Calculated properties

Q: What does r²SCAN give for Al$_3$Mg$_2$Zn$_2$ (No. 12)?
A: The unit cell volume is 247.7 Å³, the number of formula units Z is 2 and the volume per atom is 17.69 Å³.

Task: estimate the r²SCAN result for AgAu$_4$Sn (No. 12).
Answer: volume of the unit cell 221.1 Å³, number of atoms in the cell 12 and volume per atom 18.43 Å³

Q: What does LDA give for tantalum digermanide (No. 62)?
A: The unit cell volume is 194.6 Å³ and the number of atoms in the cell is 12.

Q: What does r2SCAN+rVV10 give for As$_4$GeNa$_2$Sn$_3$ (No. 160)?
A: The cell volume (hexagonal axes) is 735.3 Å³ and the number of formula units Z is 3.

Task: estimate the r²SCAN result for Cu$_3$PdZr$_4$ (No. 8).
Answer: cell volume V (16 atoms) 284.8 Å³ and volume per atom 17.80 Å³

Q: What does r²SCAN give for Hf2Ir6B (Fm-3m)?
A: The unit cell volume is 521.8 Å³ and the number of atoms in the cell is 36.

Task: estimate the r²SCAN result for BaBeO$_3$Sr (No. 14).
Answer: unit cell volume 372.5 Å³ and number of atoms in the cell 24

Q: What does HSE06 give for Ga$_2$SbSe$_4$ (No. 87)?
A: The unit cell volume is 377.8 Å³, the number of atoms in the cell is 14 and the volume per atom is 26.99 Å³.

Q: What does LAK give for ordered Si$_{0.5}$Ge$_{0.5}$ (No. 119)?
A: The cell volume V is 265.7 Å³, the number of atoms in the cell is 12 and the volume per atom is 22.14 Å³.

Q: What does r2SCAN+rVV10 give for neptunium sesquitelluride (No. 62)?
A: The cell volume V is 636.0 Å³, the number of atoms in the cell is 20 and the volume per atom is 31.80 Å³.

Q: What does r2SCAN+U give for F$_6$K$_2$PuRb (No. 14)?
A: The volume of the conventional unit cell (Z = 2) is 410.6 Å³ and the volume per atom is 20.53 Å³.

Task: estimate the PET-OMAD-S (machine-learned potential) result for CsSe$_3$Te (No. 14).
Answer: unit cell volume 643.5 Å³ and number of formula units Z 4